crystal  method  interlayer binding energy per unit area [meV/Å^2]  interlayer distance [Å]  potential step due to the interface dipole [eV]
WSi2N4/MoTeS heterobilayer  r²SCAN+rVV10  19.71  3.304  -0.124
GeS/PdS2 heterobilayer  r²SCAN+rVV10  18.44  3.087  -0.016
MoTeSe on HfS2  r²SCAN+rVV10  15.72  3.366  -0.059